Ba4CaMg5 (P4/mmm) | r2SCAN | mean Bader basin volume (Ba): 36.4 Å³ | mean Bader basin volume (Ca): 19.4 Å³ | mean Bader basin volume (Mg): 46.4 Å³
Ti8CuBi2 (C2/m) | r2SCAN | mean Bader basin volume (Ti): 14.9 Å³ | mean Bader basin volume (Cu): 19.9 Å³ | mean Bader basin volume (Bi): 29.4 Å³
CoNiPd2 (P4/mmm) | r2SCAN | mean Bader basin volume (Co): 10.8 Å³ | mean Bader basin volume (Ni): 11.0 Å³ | mean Bader basin volume (Pd): 15.1 Å³
Cs4SeF2 (Cmcm) | r2SCAN+rVV10 | mean Bader basin volume (Cs): 37.7 Å³ | mean Bader basin volume (Se): 46.7 Å³ | mean Bader basin volume (F): 18.2 Å³
SrLaPd4 (F-43m) | r2SCAN | mean Bader basin volume (Sr): 17.2 Å³ | mean Bader basin volume (La): 21.7 Å³ | mean Bader basin volume (Pd): 20.4 Å³
BaPtGaAl2 (I4mm) | r2SCAN | mean Bader basin volume (Ba): 24.8 Å³ | mean Bader basin volume (Pt): 34.7 Å³ | mean Bader basin volume (Ga): 26.1 Å³ | mean Bader basin volume (Al): 11.6 Å³
BaNi2Al2 (P4/nmm) | r2SCAN | mean Bader basin volume (Ba): 26.5 Å³ | mean Bader basin volume (Ni): 24.8 Å³ | mean Bader basin volume (Al): 12.7 Å³
Y5Rh4Au (P4/mmm) | r2SCAN | mean Bader basin volume (Y): 14.8 Å³ | mean Bader basin volume (Rh): 25.9 Å³ | mean Bader basin volume (Au): 28.5 Å³
Ag5AuGa2 (Immm) | r2SCAN | mean Bader basin volume (Ag): 17.1 Å³ | mean Bader basin volume (Au): 21.1 Å³ | mean Bader basin volume (Ga): 14.8 Å³
C7H6Cl2O3S (P-1) | r2SCAN+rVV10 | mean Bader basin volume (C): 7.2 Å³ | mean Bader basin volume (H): 5.3 Å³ | mean Bader basin volume (O): 17.6 Å³ | mean Bader basin volume (S): 26.1 Å³ | mean Bader basin volume (Cl): 30.7 Å³
Hf3Ni5 (Cmcm) | r2SCAN | mean Bader basin volume (Hf): 13.4 Å³ | mean Bader basin volume (Ni): 14.9 Å³
Cs4Ag3SrF12 (Im-3m) | r2SCAN | mean Bader basin volume (Cs): 32.4 Å³ | mean Bader basin volume (Ag): 14.7 Å³ | mean Bader basin volume (Sr): 15.9 Å³ | mean Bader basin volume (F): 14.9 Å³
C21H23NO5S (P1) | r2SCAN+rVV10 | mean Bader basin volume (C): 9.7 Å³ | mean Bader basin volume (H): 6.5 Å³ | mean Bader basin volume (O): 15.8 Å³ | mean Bader basin volume (N): 12.1 Å³ | mean Bader basin volume (S): 27.0 Å³
Cs2SeCl6 (Fm-3m) | r2SCAN+rVV10 | mean Bader basin volume (Cs): 35.1 Å³ | mean Bader basin volume (Se): 13.4 Å³ | mean Bader basin volume (Cl): 30.2 Å³
C15H11Cl2NO4 (P-1) | r2SCAN+rVV10 | mean Bader basin volume (C): 9.9 Å³ | mean Bader basin volume (H): 5.7 Å³ | mean Bader basin volume (O): 16.9 Å³ | mean Bader basin volume (N): 7.1 Å³ | mean Bader basin volume (Cl): 29.4 Å³
MoRu2Zn (Fm-3m) | r2SCAN | mean Bader basin volume (Mo): 13.1 Å³ | mean Bader basin volume (Ru): 16.1 Å³ | mean Bader basin volume (Zn): 10.6 Å³
Ca2InBiAs (P21/m) | r2SCAN+rVV10 | mean Bader basin volume (Ca): 15.4 Å³ | mean Bader basin volume (In): 26.0 Å³ | mean Bader basin volume (Bi): 42.1 Å³ | mean Bader basin volume (As): 41.6 Å³
BaIn(BO3)F2 (P63/m) | r2SCAN | mean Bader basin volume (Ba): 23.3 Å³ | mean Bader basin volume (In): 12.0 Å³ | mean Bader basin volume (B): 1.4 Å³ | mean Bader basin volume (O): 13.9 Å³ | mean Bader basin volume (F): 14.1 Å³
Bi5CuS8 (C2) | r2SCAN | mean Bader basin volume (Bi): 23.2 Å³ | mean Bader basin volume (Cu): 13.7 Å³ | mean Bader basin volume (S): 27.1 Å³
Ca2PtAl3 (P63/mmc) | r2SCAN | mean Bader basin volume (Ca): 13.8 Å³ | mean Bader basin volume (Pt): 37.5 Å³ | mean Bader basin volume (Al): 17.8 Å³
Rh2CrSn (P4/mmm) | r2SCAN | mean Bader basin volume (Rh): 17.5 Å³ | mean Bader basin volume (Cr): 10.8 Å³ | mean Bader basin volume (Sn): 15.5 Å³
GdHg3 (P63/mmc) | r2SCAN | mean Bader basin volume (Gd): 18.4 Å³ | mean Bader basin volume (Hg): 25.7 Å³
Sr2Ca6IrAu (Fm-3m) | r2SCAN | mean Bader basin volume (Sr): 41.6 Å³ | mean Bader basin volume (Ca): 23.9 Å³ | mean Bader basin volume (Ir): 83.1 Å³ | mean Bader basin volume (Au): 71.5 Å³
La5SiBi2 (Pnma) | r2SCAN+rVV10 | mean Bader basin volume (La): 27.8 Å³ | mean Bader basin volume (Si): 34.8 Å³ | mean Bader basin volume (Bi): 43.5 Å³
CoP2O7 (P-1) | r2SCAN+U | mean Bader basin volume (P): 2.8 Å³
YZnF6 (Fm-3m) | r2SCAN | mean Bader basin volume (Y): 12.5 Å³ | mean Bader basin volume (Zn): 7.2 Å³ | mean Bader basin volume (F): 16.7 Å³
Li4LaCu3F12 (Im-3) | r2SCAN+U | mean Bader basin volume (Li): 2.7 Å³ | mean Bader basin volume (La): 16.2 Å³ | mean Bader basin volume (Cu): 11.0 Å³ | mean Bader basin volume (F): 12.1 Å³
Na2AgAsSe4 (I-4) | r2SCAN+rVV10 | mean Bader basin volume (Na): 10.8 Å³ | mean Bader basin volume (Ag): 24.5 Å³ | mean Bader basin volume (As): 17.4 Å³ | mean Bader basin volume (Se): 35.8 Å³
RuZnSb6 (C2/m) | r2SCAN+rVV10 | mean Bader basin volume (Ru): 19.8 Å³ | mean Bader basin volume (Zn): 16.0 Å³ | mean Bader basin volume (Sb): 28.8 Å³
ScNb6Cl18 (R-3) | r2SCAN+rVV10 | mean Bader basin volume (Sc): 9.8 Å³ | mean Bader basin volume (Nb): 13.6 Å³ | mean Bader basin volume (Cl): 26.8 Å³
Sc2BiSe (R3m) | r2SCAN | mean Bader basin volume (Sc): 12.6 Å³ | mean Bader basin volume (Bi): 38.5 Å³ | mean Bader basin volume (Se): 31.2 Å³
half-Heusler LiAuSb | r2SCAN | mean Bader basin volume (Li): 3.8 Å³ | mean Bader basin volume (Au): 30.4 Å³ | mean Bader basin volume (Sb): 30.6 Å³